Computed values

r²SCAN gives Ca₅(PO₄)₃ [P6₃/m] an average Bader charge of Ca of 1.61 e, an average Bader charge of P of 3.87 e and an average Bader charge of O of -1.60 e. r²SCAN gives Zr₂Ni₁₇ [R-3m] an average Bader charge of Zr of 1.81 e and an average Bader charge of Ni of -0.21 e. r²SCAN predicts that MgNi5P [P4/mmm] has an average Bader charge of Mg of 1.59 e, an average Bader charge of Ni of -0.25 e and an average Bader charge of P of -0.32 e. r²SCAN+rVV10 predicts that Cs2DyTmSe4 [P2/m] has an average Bader charge of Cs of 0.77 e, an average Bader charge of Dy of 1.90 e, an average Bader charge of Tm of 1.92 e and an average Bader charge of Se of -1.34 e. r²SCAN+rVV10 gives RhV₃Te₈ [C2/m] an average Bader charge of Rh of -0.24 e, an average Bader charge of V of 1.12 e and an average Bader charge of Te of -0.39 e. r²SCAN predicts that Mg2In9Sn [P4/mmm] has an average Bader charge of Mg of 1.42 e, an average Bader charge of In of -0.30 e and an average Bader charge of Sn of -0.12 e. r²SCAN+U predicts that Li₃FeAl₂O₆ [C2/m] has an average Bader charge of Li of 0.90 e, an average Bader charge of Fe of 1.88 e, an average Bader charge of Al of 2.58 e and an average Bader charge of O of -1.62 e. r²SCAN gives SnNb3O6 [P63/mcm] an average Bader charge of Sn of 1.52 e, an average Bader charge of Nb of 1.96 e and an average Bader charge of O of -1.23 e. r²SCAN+U predicts that TbCu(SO₄)(OH)₃ [Pnma] has an average Bader charge of Tb of 2.34 e, an average Bader charge of Cu of 1.26 e, an average Bader charge of H of 0.60 e, an average Bader charge of S of 4.11 e and an average Bader charge of O of -1.36 e. r²SCAN predicts that Nb2MnSi2 [C2/m] has an average Bader charge of Nb of 0.96 e, an average Bader charge of Mn of -0.02 e and an average Bader charge of Si of -0.95 e. r²SCAN gives La3Fe2Al3 [C2/m] an average Bader charge of La of 1.14 e, an average Bader charge of Fe of -1.28 e and an average Bader charge of Al of -0.28 e. r²SCAN predicts that Ti₂Pt₂GeSi [Pm] has an average Bader charge of Ti of 1.59 e, an average Bader charge of Pt of -1.79 e, an average Bader charge of Ge of 0.02 e and an average Bader charge of Si of 0.38 e.